* Cd2ZnS2Te (P3m1), +0.75% uniaxial strain along [1-100]: DFT (PBEsol) E(ε) − E(0) 0.110 meV atom⁻¹, uniaxial tensile stress (negative in compression) 0.307 GPa
* MgAuCu₂ (P4/mmm), point defect Va_Cu[0], 32-atom cell: r2SCAN meta-GGA average nearest-neighbor outward relaxation at the defect site -0.005 Å, maximum host-atom displacement 0.153 Å
* AcInSe₃ (C2/m): r2SCAN+rVV10 energy above the ground-state hull 49 meV atom⁻¹, cohesive energy per atom 4.41 eV atom⁻¹, mass density 6.44 g/cc, formation energy E_f calculated with spin–orbit coupling (SOC) -1.489 eV atom⁻¹
* K2SrZn2Se3S (P-1): r2SCAN meta-GGA hole effective mass (harmonic mean over directions) 0.874 m0, relative energy E_rel (reference: Cm ordering) -11.18 meV atom⁻¹
* LaGa₄ (Imma): r2SCAN meta-GGA average volume of lanthanum atoms by Bader partitioning 22.6 Å3, average volume of gallium atoms by Bader partitioning 20.1 Å3
* IrRh2 (P-3m1): DFT (PBEsol) electronic DOS in a window of about ±0.2 eV centered on the Fermi energy 1.139 states/eV per atom, average electron speed at the Fermi level 5.490 10⁵ m/s, Drude ħω_p (rms average over x, y and z) 9.472 eV, ħω_p,ab 9.687 eV, bare c-axis plasma frequency ω_p,c 9.028 eV, directionally averaged resistivity–mean free path product 3.799 10⁻¹⁶ Ω m²
* Ta₂Se (P4/nmm): r2SCAN+rVV10 intensity reflection coefficient at 450 nm 42 %, intensity reflection coefficient at 550 nm 44 %, intensity reflection coefficient at 633 nm 54 %, intensity reflection coefficient at 650 nm 55 %
* CuPF₆ (cuprous hexafluorophosphate) (Fm-3m): LDA (VWN) computed band-gap energy 0.8 eV